Simulation summary

BaAg₂GeSSe₃ (space group Cm) by r²SCAN → cell volume V 417.4 Å³, number of atoms in the cell 16
BaSrHf₆O₁₂ (space group R3m) by MACE-MPA-0 (machine-learned potential) → volume of the conventional unit cell (hexagonal axes) 809.1 Å³, number of formula units Z 3, volume per atom 13.48 Å³